Calculated properties

At the r2SCAN meta-GGA level, MnPd₄Bi intermetallic (space group #12) shows an average volume per atom of 16.6 Å³ per atom.
According to HSE06 hybrid DFT, Cd1 Cu2 Se3 Si1 Te1 (space group #8) has a calculated smallest direct band-gap energy E_g,dir of 1.38 eV.
At the r2SCAN meta-GGA level, ScMgNiZn (space group F-43m) shows a Bader partial charge averaged over Sc sites of 1.46 e, a Bader partial charge averaged over Mg sites of 1.55 e, a Bader partial charge averaged over Ni sites of -1.68 e and a Bader partial charge averaged over Zn sites of -1.32 e.
According to r2SCAN meta-GGA, SrZnPH (space group P4/nmm) has a m_e* of 0.25 m_0.
At the r2SCAN meta-GGA level, Hf4ZrZn (space group P4/mmm) shows a DOS at E_F with SOC of 1.10 per eV per atom and a cohesion energy calculated with SO coupling of 5.25 eV per atom.
At the r2SCAN+rVV10 shifted to the HSE06 gap level, Ag1 Cl5 S1 (space group #74) shows a calculated blueshift of the absorption onset from the bandgap of 0.21 eV, a direct absorption edge (α = 10 μm⁻¹) of 2.43 eV, an α_dir(589 nm) of 1.7 per μm and a photovoltaic efficiency limit of a 0.5 μm film from direct optical transitions of 19.1 %.
According to r2SCAN meta-GGA, a random alloy of MnIr₀.₂₅Pt₀.₇₅ (space group #123) has a formation enthalpy of -0.67 eV per atom.
At the r2SCAN+rVV10 shifted to the HSE06 gap level, Na₃BaSr₂Bi₃ intermetallic (space group #38) shows a refractive index at 589 nm for light polarized along a of 3.37, an index of refraction along b at a wavelength of 589 nm of 4.44 and a refractive index at 589 nm for light polarized along c of 4.82.
According to DFT (PBEsol), v_Ga× (site 2 of 2) in ordered In₀.₅Ga₁.₅NAs (space group #35) (32-atom cell) has a density of states within about 0.4 eV of the Fermi energy of 0.165 states/eV per atom.
At the PET-MAD-S 1.6 (machine-learned potential) level, the zirconium tungsten tin selenide ZrWSn₂Se₈ (space group #12) shows a formation enthalpy of -0.66 eV per atom.
According to HSE06 hybrid DFT, Sb1 Sc1 Te1 (space group #62) has a calculated smallest direct band-gap energy E_g,dir of 0.79 eV.
According to r2SCAN+rVV10, the aluminum niobium vanadium telluride Al₂NbVTe₆ (space group #15) has a net magnetization of 0.10 μB/atom.
According to r2SCAN meta-GGA, TiMnCu4In2 (space group P4/mmm) has a Drude plasma energy ħΩ_p of 4.19 eV, an rms band velocity at the Fermi level of 4.99 ×10⁵ m/s, a bulk resistivity × electron mean free path of 15.5 ×10⁻¹⁶ Ω m², a min. plasma freq. of 4.03 eV, a plasma frequency along the direction where it is highest of 4.50 eV and a product of bulk resistivity and mean free path (ρ_0λ) along the optimal axis of 12.7 ×10⁻¹⁶ Ω m².
At the r2SCAN meta-GGA level, a (0001)-oriented surface of potassium molybdenum nitride KMo₃N₄ (space group #164) shows a work function of 2.37 eV.
According to HSE06 hybrid DFT, the silver zinc indium sulfide Ag₂ZnIn₂S₅ (space group #8) has a calculated smallest direct band-gap energy E_g,dir of 1.24 eV and a calculated band gap in the presence of spin-orbit coupling of 1.24 eV.
At the r2SCAN meta-GGA level, the Ge 3d core level of GeAs2Te4 (space group R-3m) (reference: germanium, in space group 227) shows a binding energy with respect to the top of the valence band of 29.65 eV, a ΔBE of 0.29 eV, a core-level shift in the initial-state approximation of 0.43 eV and a final-state contribution to the core-level shift of -0.14 eV.
At the r2SCAN meta-GGA level, trolleite (Al₄(PO₄)₃(OH)₃) shows an O 2p orbital occupancy per atom of 5.1 and an occupied O 2p band centre relative to the VBM of -3.11 eV.
At the r2SCAN meta-GGA level, the (100) surface of LuHO (space group P21/c) shows a surface ionization potential (IP) of 5.94 eV.
At the r2SCAN with spin–orbit coupling level, As4 Cd1 Ge1 In2 (space group #121) (remark: The undoped crystal's own electrons and holes change the coefficient by 10 μV/K or more up to 10¹⁸ per cm³ at 300 K, up to 10¹⁹ at 600 K and up to 10¹⁹ at 900 K, and the second set's often at heavier doping and lower temperature too. Those values, of which some even have their sign reversed, hang on the gap, and on giving electrons and holes the same relaxation time. r2SCAN usually makes a gap too narrow. HSE06 gives these bands a gap of 0.44 eV) shows an intrinsic electrical conductivity divided by the relaxation time at 300 K of 0.11 ×10¹⁸ per Ω m s, an intrinsic electrical conductivity divided by the relaxation time at 600 K of 0.59 ×10¹⁸ per Ω m s and an intrinsic electrical conductivity divided by the relaxation time at 900 K of 1.4 ×10¹⁸ per Ω m s.
According to r2SCAN+rVV10, Sb1 Si1 Te3(101̄7) surface (space group #148) (terminated by Te over Te (out of SiTe), Si (out of SiTe), Sb, Te and Te) has a displacement of surface tellurium atoms away from the middle of the slab of -0.02 Å.
At the r2SCAN meta-GGA level, the (331) surface of CuFeCr4S8 (space group F-43m) (ending in Cr (out of 3 Cr) over half a plane of S, Cu, half a plane of S and 2 S, from the bulk band edges) shows a surface ionization potential (IP) of 4.61 eV.
At the r2SCAN with HSE06 band edges level, a Nd substitutional on Al in Al₂O₇Si₂ (space group #15) (remark: further charges may be stable) shows a zero-phonon line (ZPL) for electron capture at q = +1 of 5.44 eV, a Franck–Condon relaxation energy on electron trapping by the +1 charge state of 1.70 eV, a ⟨ħω⟩ (e⁻ capture, initial q = +1) of 75 meV, a classical energy barrier to non-radiative electron capture by the defect in charge state +1 of 2.04 eV, a photoluminescence peak energy for radiative recombination of a conduction-band electron with the defect in charge state +1 of 3.73 eV and an emission linewidth at 300 K for electron capture by the +1 charge state of 0.89 eV.
According to r2SCAN meta-GGA, the hafnium zirconium nitride Hf₂ZrN₂ (space group #166) has a formation enthalpy of -1.61 eV per atom.
According to r2SCAN meta-GGA, ZrNbO4 (space group I41md) has a λ_dip (reflectance) of 710 nm and a reflectivity at the dip wavelength of 6 %.
According to r2SCAN meta-GGA, the copper indium hafnium sulfide CuInHfS₄ (space group #74) has a hole effective mass along the a axis of 0.64 m_0, an effective hole mass along the crystallographic c axis of 0.98 m_0 and a hole effective mass along the b axis of 1.5 m_0.
According to r2SCAN+U, the copper magnesium manganese oxide CuMg₃₀MnO₃₂ (space group #123) has a volumetric mass density of 3.77 g/cc and a signed distance to the hull of all other phases (positive above) of 17 meV/atom.
At the r2SCAN meta-GGA level, Sc₄Pd₂PtAg intermetallic (space group #166) shows an Ag 4d orbital occupancy per atom of 9.7 and a mean energy of the filled silver 4d states measured from the Fermi level of -5.61 eV.
At the rev-vdW-DF2 level, Br2 Ni1 O2 Sr2 (space group #139) (spins ferromagnetic) shows an average volume per atom of 19.6 Å³ per atom.
At the DFT (PBEsol) level, Hf₂MnRu intermetallic (space group #225) (remark: without LO-TO splitting) shows an ω_max(Γ) of 211 cm-1.
At the r2SCAN+rVV10 level, Li₂S(111) [Fm3̄m] covered by Na₂O(111) [Fm3̄m], lattice match 2 shows a work of interfacial separation of 0.678 J/m^2, a smallest cross-interface atomic separation of 1.76 Å and a potential step due to the interface dipole of -0.753 eV.
According to r2SCAN meta-GGA, Mg5In4Al (space group P4/mmm) has an unscreened Drude plasma energy of 9.14 eV, a minimum Drude plasma frequency over polarization directions of 9.03 eV, a ħω of the lowest plasmon of 11.66 eV, a LSPR quality factor −ε′/ε″ (λ = 633 nm) of 0.52, a solar absorptance α_s (opaque) of 13 % and a light transmittance τ_v of a 10 nm layer of 12 %.
According to r2SCAN meta-GGA, the YGa₂–CdS(0001̄) interface has an interface energy of -1.89 J/m^2.